{"compound": "ilmenite FeTiO3", "space_group": "R-3", "method": "PBEsol", "unit cell volume (hexagonal axes) [Å³]": 302.7, "number of formula units Z": 6}